Ca6P2NBr3 (C2/m); r2SCAN+rVV10; E_hull: 28 meV atom⁻¹; cohesive energy (E_coh): 4.21 eV per atom; D_calc: 3.15 g cm⁻³
CsK2PdO2 (Pnnm); r2SCAN+rVV10; E_hull: 60 meV atom⁻¹; cohesive energy (E_coh): 3.18 eV per atom; D_calc: 4.08 g cm⁻³
C14H16O5 (P-1); r2SCAN+rVV10; E_hull: 194 meV atom⁻¹; cohesive energy (E_coh): 4.88 eV per atom; D_calc: 1.46 g cm⁻³
Cs2LaPrSe4 (P2/m); r2SCAN+rVV10 (remark: 4f levels left out); E_hull: 1 meV atom⁻¹; D_calc: 5.07 g cm⁻³
Rb3SmDy2S6 (C2/m); r2SCAN+rVV10 (remark: 4f levels left out); E_hull: 1 meV atom⁻¹; D_calc: 4.69 g cm⁻³
CsRbNbF6 (P-31c); DFT (r2SCAN); E_hull: 41 meV atom⁻¹; cohesive energy (E_coh): 4.69 eV per atom; D_calc: 3.72 g cm⁻³
Co2O3 (cobalt sesquioxide) (Pbcn); r2SCAN+U; E_hull: 93 meV atom⁻¹; D_calc: 6.70 g cm⁻³; vs measured: Co2O3 (phase not stated): density = 5.18 g/cm³ (288 to 298 K)
SrHf(PO4)2 (P-3); DFT (r2SCAN); E_hull: 28 meV atom⁻¹; cohesive energy (E_coh): 6.20 eV per atom; D_calc: 4.60 g cm⁻³; ΔH_f (incl. SOC): -3.058 eV per atom
RaPtH6 (R-3m); DFT (r2SCAN); E_hull: 0.0 meV atom⁻¹; cohesive energy (E_coh): 3.17 eV per atom; D_calc: 6.89 g cm⁻³; ΔH_f (incl. SOC): -0.530 eV per atom
PbTe2 (Pnnm); r2SCAN+rVV10; E_hull: 108 meV atom⁻¹; cohesive energy (E_coh): 2.92 eV per atom; D_calc: 6.68 g cm⁻³; ΔH_f (incl. SOC): -0.167 eV per atom
MgCo2Cl6 (C2/m); r2SCAN+U+rVV10; E_hull: 77 meV atom⁻¹; D_calc: 2.76 g cm⁻³
K3Ta2MoO9 (C2/m); r2SCAN+U; E_hull: 32 meV atom⁻¹; D_calc: 6.31 g cm⁻³; ΔH_f (incl. SOC): -2.696 eV per atom
BiGa2OF7 (Imm2); DFT (r2SCAN); E_hull: 66 meV atom⁻¹; cohesive energy (E_coh): 4.15 eV per atom; D_calc: 5.30 g cm⁻³; ΔH_f (incl. SOC): -2.555 eV per atom
C5H9DyN2O8 (C2221); r2SCAN+rVV10 (remark: 4f levels left out); E_hull: 125 meV atom⁻¹; D_calc: 2.53 g cm⁻³
Rb2NaUCl6 (P21/c); r2SCAN+U; E_hull: 20 meV atom⁻¹; D_calc: 3.41 g cm⁻³
ZrSnO4 (Cmmm); DFT (r2SCAN); E_hull: 41 meV atom⁻¹; cohesive energy (E_coh): 6.15 eV per atom; D_calc: 6.06 g cm⁻³; ΔH_f (incl. SOC): -2.760 eV per atom
Ce3NpO8 (R-3m); DFT (r2SCAN); E_hull: 1 meV atom⁻¹; cohesive energy (E_coh): 6.96 eV per atom; D_calc: 8.13 g cm⁻³; ΔH_f (incl. SOC): -3.719 eV per atom
spinel Tm2MgSe4; r2SCAN+rVV10 (remark: 4f levels left out); E_hull: 1 meV atom⁻¹; D_calc: 6.00 g cm⁻³
TlPF6 (thallium(I) hexafluorophosphate) (R-3); DFT (r2SCAN); E_hull: 0.0 meV atom⁻¹; cohesive energy (E_coh): 4.05 eV per atom; D_calc: 5.04 g cm⁻³; ΔH_f (incl. SOC): -2.681 eV per atom; vs measured: TlPF6 (phase not stated): density = 4.6 g/cm³ (298 K)
C22H16Cd3N30S6 (P-1); r2SCAN+rVV10; E_hull: 351 meV atom⁻¹; cohesive energy (E_coh): 4.69 eV per atom; D_calc: 2.11 g cm⁻³
AgRhF6 (P-1); DFT (r2SCAN); E_hull: 0.0 meV atom⁻¹; cohesive energy (E_coh): 3.29 eV per atom; D_calc: 5.01 g cm⁻³
Tl2NiCl2F2 (C2/m); r2SCAN+U+rVV10; E_hull: 45 meV atom⁻¹; D_calc: 6.56 g cm⁻³; ΔH_f (incl. SOC): -1.548 eV per atom
Rb3Mg2USe6 (C2/m); r2SCAN+rVV10; E_hull: 0.0 meV atom⁻¹; cohesive energy (E_coh): 3.84 eV per atom; D_calc: 4.99 g cm⁻³; ΔH_f (incl. SOC): -1.490 eV per atom
Li2S (Pnma); DFT (r2SCAN); E_hull: 60 meV atom⁻¹; cohesive energy (E_coh): 3.49 eV per atom; D_calc: 1.77 g cm⁻³; vs measured: Li2S (Fm-3m): cohesive energy = 3.59 eV per atom (heats of formation), density = 1.66 g/cm³ (given as specific gravity)